Simulation summary

PET-OMat-S+D3(BJ) (machine-learned potential) predicts that Rb<sub>2</sub>TiBr<sub>4</sub>Cl<sub>2</sub> (I4/mmm, #139) has a unit cell volume (18 atoms) of 548.2 Å³.

PBEsol gives MnNi<sub>3</sub>Pd (I4mm, #107) a unit cell volume (Z = 2) of 116.6 Å³.